Calculated properties

intermetallic Ca₂RuAl₃ (space group #166) by r²SCAN => bare Drude plasma energy 4.12 eV, minimum principal-axis bare plasma energy ħω_p,min 3.86 eV, lowest volume plasmon energy Ep 14.36 eV, −ε′/ε″ (633 nm) 0.12, absorptance averaged over the solar spectrum in the opaque limit 41 %, luminous transmittance T_lum for a 10 nm thin film 26 %
Ba2Au6AlBi (space group R-3m) by r²SCAN => bare Drude plasma energy 3.20 eV, minimum principal-axis bare plasma energy ħω_p,min 2.99 eV, lowest volume plasmon energy Ep 9.49 eV, −ε′/ε″ (633 nm) 0.25, absorptance averaged over the solar spectrum in the opaque limit 40 %, luminous transmittance T_lum for a 10 nm thin film 27 %
intermetallic TiIrAl (space group #194) by r²SCAN => bare Drude plasma energy 5.13 eV, minimum principal-axis bare plasma energy ħω_p,min 4.87 eV, lowest volume plasmon energy Ep 18.12 eV, −ε′/ε″ (633 nm) 0.39, absorptance averaged over the solar spectrum in the opaque limit 35 %, luminous transmittance T_lum for a 10 nm thin film 22 %
intermetallic SrNiZn₂Ga (space group #44) by r²SCAN => bare Drude plasma energy 5.17 eV, minimum principal-axis bare plasma energy ħω_p,min 4.41 eV, lowest volume plasmon energy Ep 11.99 eV, −ε′/ε″ (633 nm) 0.43, absorptance averaged over the solar spectrum in the opaque limit 35 %, luminous transmittance T_lum for a 10 nm thin film 32 %
Ge2 Pd7 Sb1 (space group #139) by r²SCAN => bare Drude plasma energy 4.93 eV, minimum principal-axis bare plasma energy ħω_p,min 4.59 eV, lowest volume plasmon energy Ep 13.58 eV, −ε′/ε″ (633 nm) 0.14, absorptance averaged over the solar spectrum in the opaque limit 39 %, luminous transmittance T_lum for a 10 nm thin film 25 %
lanthanum tin selenide LaSnSe (space group #129) by r2SCAN+rVV10 => bare Drude plasma energy 4.86 eV, minimum principal-axis bare plasma energy ħω_p,min 1.27 eV, lowest volume plasmon energy Ep 13.92 eV, absorptance averaged over the solar spectrum in the opaque limit 51 %, luminous transmittance T_lum for a 10 nm thin film 53 %, bandwidth of hyperbolic dispersion 0.65 eV
Ba2Pd2Sb (space group C2/c) by r2SCAN+rVV10 => bare Drude plasma energy 1.91 eV, minimum principal-axis bare plasma energy ħω_p,min 1.21 eV, lowest volume plasmon energy Ep 9.47 eV, absorptance averaged over the solar spectrum in the opaque limit 56 %, luminous transmittance T_lum for a 10 nm thin film 37 %, bandwidth of hyperbolic dispersion 0.00 eV
La2Zn5Sn (space group Cmcm) by r²SCAN => bare Drude plasma energy 2.74 eV, minimum principal-axis bare plasma energy ħω_p,min 1.97 eV, lowest volume plasmon energy Ep 12.70 eV, absorptance averaged over the solar spectrum in the opaque limit 43 %, luminous transmittance T_lum for a 10 nm thin film 21 %, bandwidth of hyperbolic dispersion 0.00 eV
LaPdGaAl2 (space group Imm2) by r²SCAN => bare Drude plasma energy 4.65 eV, minimum principal-axis bare plasma energy ħω_p,min 4.33 eV, lowest volume plasmon energy Ep 13.13 eV, −ε′/ε″ (633 nm) 0.39, absorptance averaged over the solar spectrum in the opaque limit 39 %, luminous transmittance T_lum for a 10 nm thin film 28 %
intermetallic La₂RhZn₂ (space group #12) by r²SCAN => bare Drude plasma energy 3.05 eV, minimum principal-axis bare plasma energy ħω_p,min 2.67 eV, lowest volume plasmon energy Ep 11.86 eV, −ε′/ε″ (633 nm) 0.43, absorptance averaged over the solar spectrum in the opaque limit 40 %, luminous transmittance T_lum for a 10 nm thin film 32 %
intermetallic Nb₂RuIr (space group #123) by r²SCAN => bare Drude plasma energy 7.42 eV, lowest volume plasmon energy Ep 12.81 eV, absorptance averaged over the solar spectrum in the opaque limit 35 %, luminous transmittance T_lum for a 10 nm thin film 11 %, bandwidth of hyperbolic dispersion 0.00 eV, absorptive part ε2 of the interband dielectric function averaged from 800 to 2500 nm 15
TiW6Cr (space group P4/mmm) by r²SCAN => bare Drude plasma energy 5.96 eV, lowest volume plasmon energy Ep 15.84 eV, −ε′/ε″ (633 nm) 0.06, absorptance averaged over the solar spectrum in the opaque limit 37 %, luminous transmittance T_lum for a 10 nm thin film 17 %, bandwidth of hyperbolic dispersion 0.00 eV
intermetallic MgIr₂In₂ (space group #71) by r²SCAN => bare Drude plasma energy 5.12 eV, minimum principal-axis bare plasma energy ħω_p,min 3.80 eV, lowest volume plasmon energy Ep 14.16 eV, −ε′/ε″ (633 nm) 0.22, absorptance averaged over the solar spectrum in the opaque limit 44 %, luminous transmittance T_lum for a 10 nm thin film 31 %
calcium silver oxide Ca₃AgO₄ (space group #221) by r²SCAN => bare Drude plasma energy 3.28 eV, lowest volume plasmon energy Ep 1.92 eV, width of the transparent region above the plasmon frequency 2.55 eV, absorptance averaged over the solar spectrum in the opaque limit 55 %, luminous transmittance T_lum for a 10 nm thin film 96 %, absorptive part ε2 of the interband dielectric function averaged from 800 to 2500 nm 4.4
intermetallic Ti₂Cu₂Au (space group #127) by r²SCAN => bare Drude plasma energy 3.38 eV, minimum principal-axis bare plasma energy ħω_p,min 2.15 eV, lowest volume plasmon energy Ep 13.46 eV, absorptance averaged over the solar spectrum in the opaque limit 45 %, luminous transmittance T_lum for a 10 nm thin film 19 %, bandwidth of hyperbolic dispersion 0.00 eV
Cu3Ag3Zn2 (space group Pm) by r²SCAN => bare Drude plasma energy 7.89 eV, minimum principal-axis bare plasma energy ħω_p,min 7.18 eV, −ε′/ε″ (633 nm) 3.2, absorptance averaged over the solar spectrum in the opaque limit 16 %, luminous transmittance T_lum for a 10 nm thin film 42 %, bandwidth of hyperbolic dispersion 0.00 eV
intermetallic VCoRuIr (space group #47) by r²SCAN => bare Drude plasma energy 4.74 eV, minimum principal-axis bare plasma energy ħω_p,min 4.35 eV, lowest volume plasmon energy Ep 12.55 eV, −ε′/ε″ (633 nm) 0.14, absorptance averaged over the solar spectrum in the opaque limit 29 %, luminous transmittance T_lum for a 10 nm thin film 8 %
intermetallic NiRh₂Pd (space group #123) by r²SCAN => bare Drude plasma energy 7.19 eV, minimum principal-axis bare plasma energy ħω_p,min 6.64 eV, lowest volume plasmon energy Ep 8.32 eV, −ε′/ε″ (633 nm) 0.82, absorptance averaged over the solar spectrum in the opaque limit 23 %, luminous transmittance T_lum for a 10 nm thin film 15 %
intermetallic Pd₄Bi (space group #74) by r²SCAN => bare Drude plasma energy 2.72 eV, minimum principal-axis bare plasma energy ħω_p,min 2.50 eV, −ε′/ε″ (633 nm) 0.28, absorptance averaged over the solar spectrum in the opaque limit 37 %, luminous transmittance T_lum for a 10 nm thin film 21 %, bandwidth of hyperbolic dispersion 0.00 eV
intermetallic Mg₂ZrAl (space group #123) by r²SCAN => bare Drude plasma energy 4.33 eV, minimum principal-axis bare plasma energy ħω_p,min 3.61 eV, lowest volume plasmon energy Ep 13.90 eV, absorptance averaged over the solar spectrum in the opaque limit 46 %, luminous transmittance T_lum for a 10 nm thin film 26 %, bandwidth of hyperbolic dispersion 0.00 eV
intermetallic MoRh₆Ga (space group #123) by r²SCAN => bare Drude plasma energy 4.80 eV, minimum principal-axis bare plasma energy ħω_p,min 3.87 eV, lowest volume plasmon energy Ep 22.02 eV, −ε′/ε″ (633 nm) 0.02, absorptance averaged over the solar spectrum in the opaque limit 30 %, luminous transmittance T_lum for a 10 nm thin film 7 %
hafnium zirconium oxide HfZr₂O (space group #52) by r²SCAN => bare Drude plasma energy 2.88 eV, minimum principal-axis bare plasma energy ħω_p,min 1.46 eV, lowest volume plasmon energy Ep 15.89 eV, absorptance averaged over the solar spectrum in the opaque limit 47 %, luminous transmittance T_lum for a 10 nm thin film 23 %, bandwidth of hyperbolic dispersion 0.01 eV
La2IrPdAg (space group P4/nmm) by r²SCAN => bare Drude plasma energy 3.78 eV, minimum principal-axis bare plasma energy ħω_p,min 2.56 eV, lowest volume plasmon energy Ep 10.74 eV, absorptance averaged over the solar spectrum in the opaque limit 46 %, luminous transmittance T_lum for a 10 nm thin film 25 %, bandwidth of hyperbolic dispersion 0.00 eV
Ca2PdZn7 (space group P-4m2) by r²SCAN => bare Drude plasma energy 5.87 eV, minimum principal-axis bare plasma energy ħω_p,min 4.02 eV, lowest volume plasmon energy Ep 10.82 eV, −ε′/ε″ (633 nm) 2.1, absorptance averaged over the solar spectrum in the opaque limit 20 %, luminous transmittance T_lum for a 10 nm thin film 39 %